| formula | symmetry | system | theory | remark | result |
|---|---|---|---|---|---|
| Ag$_2$InBSe$_4$ | I-4 | - | HSE06 | - | calculated energy band gap 1.51 eV |
| Sr3Pd3Zn | Cmcm | - | r2SCAN | - | G 22.5 GPa; tensile modulus 59.0 GPa; transverse contraction ratio 0.31; calculated density 6.13 g/cm3; bulk modulus 51.2 GPa; universal elastic anisotropy (A$_U$) 0.13 |
| Ni(ClO$_4$)$_2$ | R-3 | - | r2SCAN+rVV10 | - | energy above the convex hull 164 meV atom⁻¹; cohesive energy per atom 2.95 eV/atom; calculated density 3.16 g/cm3 |
| NbFeB | P-62m | - | r2SCAN | - | normalized volume derivative of the magnetic moment, (V/M)(dM/dV) 3.28; bulk modulus 236 GPa |
| AgTa$_2$F$_{12}$ | P-1 | - | r2SCAN+rVV10 | - | average net Bader charge per Ag atom 1.37 e; average net Bader charge per Ta atom 3.28 e; average net Bader charge per F atom -0.66 e |
| BaAgCoF$_6$ | P1 | - | r2SCAN+U | - | EFG V$_{zz}$ (Co) 19.7 ×10²¹ V/m²; EFG asymmetry parameter η at the Co site 0.08; unsigned quadrupole coupling constant (QCC) of Co 200 MHz; highest zero-field quadrupole resonance frequency of the Co nuclei 42.9 MHz |
| Ag2Sc2US6 | C2/m | - | r2SCAN shifted to the HSE06 gap | - | refractive index (589 nm, 18° from c) 2.48; 589 nm refractive index along an indicatrix axis inclined at 16° to a 2.64; principal refractive index at 589 nm (6° from b) 2.66 |
| Bi$_2$Se$_3$ | R-3c | at the lattice parameters of Bi$_2$S$_3$ | r2SCAN | - | ⟨d$_{NN}$⟩ 2.793 Å; ⟨d⟩ from the Se site to its 4 NNs 2.837 Å |
| C8H5BF3IO4 | P-1 | - | r2SCAN+rVV10 | - | density of states effective mass for electrons 12 mₑ; effective conduction band density of states (300 K) 1.1e+21 cm⁻³; energy difference between the first and second conduction bands 0.29 eV; effective mass of a hole (m*$_h$) 4.3 mₑ; hole DOS mass m$_{dh}$ 4.2 mₑ; hole effective density of states (Nv) at room temperature 2.1e+20 cm⁻³ |
| monolayer BiOBr on Ir(100) | - | - | r2SCAN+rVV10 | - | unrelaxed separation energy per unit area 0.789 J m⁻²; out-of-plane spacing between the 2D layer and the electrode 2.57 Å; WF of the contact 5.74 eV; vacuum level change (sheet-covered minus bare surface) -1.17 eV |
| ordered Cd$_{0.5}$Zn$_{0.5}$Te | Cm | - | r2SCAN+rVV10 | - | specific heat at constant volume at 298 K 0.223 J/(g K) |
| YbFe$_4$Al$_8$ | I4/mmm | - | r2SCAN | metallic, and in good metals electrons carry most of the heat | K/μ 1.33; longitudinal speed of sound 6.49 km/s; transverse elastic wave velocity v$_t$ 3.98 km/s; average sound velocity 4.39 km/s; θ$_{Debye}$ 535 K; minimum lattice thermal conductivity κ$_{min}$ 1.3 W/mK |
| SnS on GeS | - | - | r2SCAN+rVV10 | - | interlayer binding energy 20.52 meV Å⁻²; d$_{interlayer}$ 3.182 Å; interface dipole energy -0.076 eV |
| Tl2OsBr2Cl4 | C2/m | - | r2SCAN+rVV10 | - | magnetic moment per atom 0.00 μ_B/atom |
| Sr$_3$Ca$_3$SnS$_8$ | R-3m | - | r2SCAN+SOC | - | Seebeck coefficient at zero doping and 900 K with 1/τ(E) ∝ DOS(E) -820 uV/K |
| C12H19Cl3N2O | P1 | - | r2SCAN+rVV10 | - | cell volume per atom 9.6 Å3/atom |
| Cs2Li2PuS4 | C2/m | - | r2SCAN+rVV10 | - | electron effective mass m* 10.00 mₑ |
| PtIr$_2$TeSe$_5$ | Pnma | temperature: 300 | Boltzmann equation in PET-MAD, on a structure that the potential relaxed and DFT didn't | - | average lattice thermal conductivity at room temperature from the Boltzmann transport equation with a machine-learned potential 12.08 W/mK; average isotopically pure lattice thermal conductivity at room temperature (BTE, machine-learning potential) 12.43 W/mK; avg. phonon linewidth/frequency (300 K, BTE, ML potential) 0.36 %; fractional contribution of the wave-like channel to κ$_{ph}$ at room temperature from the BTE using a machine-learning potential (MLP) 1.39 %; MLIP-BTE ratio of four-phonon to total scattering for heat-conducting modes at room temperature 3.8 %; phonon mean-free-path at a normalised accumulated thermal conductivity of 0.5 at room temperature (Peierls–Boltzmann equation, ML interatomic potential) 67.8 nm |
| K$_2$Ca$_2$Si$_2$O$_7$ | P-31m | - | Boltzmann equation in the hybrid HSE06 | - | fractional contribution of the wave-like channel to κ$_{ph}$ at room temperature (BTE, HSE06 force constants) 16.00 %; HSE06 Boltzmann-transport lattice thermal conductivity anisotropy (highest/lowest direction) at room temperature 1.41; κ$_L$ along the lowest-κ$_L$ direction (HSE06, 300 K) 2.48 W/mK; average phonon linewidth-to-frequency ratio at room temperature from the Boltzmann transport equation with HSE06 4.20 %; mean phonon thermal conductivity at room temperature from Boltzmann transport with the HSE06 hybrid functional 2.81 W/mK |
| Bi$_3$InS$_6$ | R3m | holes in the valence band | r2SCAN+SOC | The undoped crystal's own electrons and holes change the coefficient by 10 μV/K or more up to 10¹⁸ per cm³ at 600 K and up to 10¹⁹ at 900 K, and the second set's often at heavier doping and lower temperature too. Those values, of which some even have their sign reversed, hang on the gap, and on giving electrons and holes the same relaxation time. r2SCAN usually makes a gap too narrow. HSE06 gives these bands a gap of 0.81 eV | thermopower at 900 K for a doping level of 1e+19 cm⁻³ 345 uV/K; thermopower at 900 K for a doping level of 1e+20 cm⁻³ 287 uV/K; thermopower at 900 K for a doping level of 1e+21 cm⁻³ 156 uV/K |
| ZnBeTe$_2$ | Pmc2$_1$ | - | r2SCAN+rVV10 | - | root mean square displacement (RMSD) of Te along the crystallographic a axis at 298 K 0.097 Å; square root of the b-axis mean-square displacement of Te at 298 K 0.096 Å; 298 K rms displacement ⟨u_c²⟩^(1/2) of tellurium atoms 0.090 Å |
| Ca$_2$PbSnO$_6$ | - | slab model of the (010) surface, thickness ≈ 12 Å, indices referred to the ordered cell, S substituted for the outermost O | PBEsol | - | ionization potential 6.57 eV |
| Rb$_3$Li$_2$GaMo$_4$O$_{16}$ | I-42d | (1 1 0)-oriented surface, on: cation | r2SCAN+U | - | E$_{ads}$ (H$_2$O, metal/metalloid ion site) -1.04 eV; E$_{ads}$ (NH$_3$, metal/metalloid ion site) -0.80 eV; cation-site adsorption energy of H$_2$O relative to that of NH$_3$ -0.24 eV |
| HfVTe$_4$ | P2/m | - | r2SCAN+rVV10 | - | plasma frequency ω$_p$ 2.54 eV; Fermi velocity v$_F$ (rms) 4.59 ×10⁵ m/s; ρ$_{0λ}$ product 38.8 ×10⁻¹⁶ Ω m²; smallest intraband plasma frequency 2.09 eV; max. plasma freq. 2.78 eV; resistivity scaling figure of merit ρλ for the best axis 33.7 ×10⁻¹⁶ Ω m² |